According to DFT-r2SCAN, Hf7N8 (space group #2) has a volume of the conventional unit cell (15 atoms) of 182.4 Å³ and a volume per atom of 12.16 Å³.
At the DFT-r2SCAN level, AgAl(SeO4)2 (space group #12) shows a volume of the conventional unit cell of 311.3 Å³ and a number of atoms in the cell of 24.
At the MACE-MPA-0 (machine-learned potential) level, Cs4Cu4Te3Se (space group #8) shows a volume of the conventional unit cell of 1014 Å³, a number of formula units Z of 2 and a volume per atom of 42.26 Å³.
At the DFT-r2SCAN level, InSnBi (space group P3m1) shows a volume of the conventional unit cell of 92.57 Å³, a number of formula units Z of 1 and a volume per atom of 30.86 Å³.